Computed values

spinel MgRh2O4 (Fd-3m) was studied in a photodiode's simulation (drift-diffusion, with HSE06's gap and AMSET on r2SCAN's bands), where its bandwidth (BW) as a photodiode equals 7.71 GHz, its bandwidth × quantum efficiency equals 7.71 GHz, its photocurrent density at saturation equals 442.5 A/cm² and its QE (λ = 355 nm) equals 100 %.